Simulation summary

r2SCAN meta-GGA run on 3R-AgRhO₂ finished: density = 7.91 g/cm³, energy above competing phases = -1 meV/atom, cohesive energy = 4.22 eV/atom